Calculated properties

Hf2Sn (I4/mcm) was studied in OFR2, where its unit cell volume (12 atoms) equals 259.3 Å³.
GeSi2Sn (P3m1) was studied in LDA+SOC, where its conventional cell volume equals 93.83 Å³, its number of formula units Z equals 1 and its volume per atom equals 23.46 Å³.
AgLiO6Ta2 (Cmmm) was studied in SevenNet-0 (machine-learned potential), where its unit cell volume (20 atoms) equals 242.6 Å³.
SbI (C2/m) was studied in r2SCAN+rVV10, where its conventional cell volume (Z = 8) equals 612.2 Å³.
Within HSE06 hybrid DFT, CaHNOSr2 (Pnma) is found to have a unit cell volume of 418.1 Å³ and a number of formula units Z of 4.
Within DFT (PBE), Lu3Cr13B2 (P6/mmm) is found to have a volume of the conventional unit cell (18 atoms) of 244.4 Å³ and a volume per atom of 13.58 Å³.
CuCd(SeO3)2 (P21/c) was studied in r2SCAN+U, where its unit cell volume (40 atoms) equals 571.2 Å³.
Within r2SCAN+rVV10, C32H40N2S2 (P-1) is found to have a volume of the conventional unit cell (Z = 1) of 662.7 Å³.
CaMg5As4 (P-3m1) was studied in PET-OMAD-S (machine-learned potential), where its cell volume V (10 atoms) equals 219.3 Å³.
Within r2SCAN+D3(BJ)-ATM, C12H4I4O2S4 (P-1) is found to have a volume of the unit cell (Z = 1) of 443.3 Å³ and a volume per atom of 17.05 Å³.
Cl2Cs3F4Rh (I4/m) was studied in r2SCAN+rVV10, where its unit-cell volume equals 494.8 Å³ and its number of atoms in the cell equals 20.
Within PW91, InLiNa2P2 (P-4m2) is found to have a cell volume (6 atoms) of 126.2 Å³.
Within r2SCAN meta-GGA, P2Pd2Y (P4/nmm) is found to have a cell volume V of 170.1 Å³ and a number of atoms in the cell of 10.
Within r2SCAN meta-GGA, Al47MnSc16 (I4/mmm) is found to have a cell volume V (Z = 2) of 2185 Å³.
Within DFT (PBEsol), HgSe3TeZn3 (R3m) is found to have a volume of the unit cell (hexagonal axes) of 605.4 Å³, a number of formula units Z of 3 and a volume per atom of 25.23 Å³.
Tl3TaS4 (I-43m) was studied in SOGGA11, where its volume of the conventional unit cell (16 atoms) equals 660.5 Å³.
CGeTaTi (P6_3mc) was studied in r2SCAN meta-GGA, where its unit cell volume (8 atoms) equals 109.3 Å³.
N2ScZr2 (Immm) was studied in r2SCAN meta-GGA, where its cell volume equals 145.1 Å³ and its number of formula units Z equals 2.
Within r2SCAN meta-GGA, Ba3HfO9Sn2 (Cmmm) is found to have a conventional cell volume of 427.1 Å³ and a number of atoms in the cell of 30.
Within r2SCAN meta-GGA, Ag4BrCl2I (Fmm2) is found to have a volume of the unit cell of 947.9 Å³ and a number of formula units Z of 4.
Ca2MnO9P2 (C2/c) was studied in PBE+U, where its cell volume equals 637.3 Å³ and its number of formula units Z equals 4.
L12 Pd3Sn (Pm-3m) was studied in DFT (PBEsol), where its cell volume V (Z = 1) equals 62.81 Å³ and its volume per atom equals 15.70 Å³.
Within r2SCAN meta-GGA, AlCu4La2Zn3 (P-4m2) is found to have a unit cell volume of 182.5 Å³, a number of atoms in the cell of 10 and a volume per atom of 18.25 Å³.
EuO8RbW2 (C2/c) was studied in r2SCAN meta-GGA, where its cell volume equals 659.5 Å³, its number of atoms in the cell equals 48 and its volume per atom equals 13.74 Å³.